Calculated properties

Formula; Symmetry; Method; Absolute local spin moment on Mo including SOC [μ_B]; Absolute local spin moment on Cr including SOC [μ_B]; Total spin magnetic moment with spin-orbit coupling [μB per formula unit]
Cr4MoW3; P4/mmm; DFT (r2SCAN); 0.19; 0.26; 0.35